First-principles data

BaPtAl (P213) by r²SCAN → magnetic moment 0.00 μB per formula unit
BaCdBiP (I4/mmm) by r2SCAN+rVV10 → total spin moment 0.00 μB per formula unit
ZnCr2O4 (I41/amd) by HSE → total moment μ_tot 0.00 μB per formula unit
CrSb2 (Pnn2) by WC → total spin moment per formula unit 0.00 μB
NiC2N2SeS (Cm) by LDA+U (remark: another spin order may be lower) → net moment 2.00 μB/formula unit
Fe3VO6 (Pna21) by r2SCAN+U → total spin moment 0.00 μB per formula unit
Cs2CoF6 (Fm-3m) by HSE (remark: doubtful: the run may have ended in a false, metastable or unconverged electronic or spin state) → net magnetic moment 5.00 μB per formula unit
YMnRuSi2 (I-4m2) by HSE → magnetic moment 2.96 μB/formula unit